Computed values

Crystal; Symmetry; Theory; Result
C4H6O3; P21/c, monoclinic; r2SCAN+rVV10; "energy above hull 209 meV/atom; cohesive energy 4.64 eV/atom; density 1.63 g/cm³"
CsK2CeBr6; P21/c, monoclinic; r2SCAN+U; "energy above hull 35 meV/atom; density 3.33 g/cm³"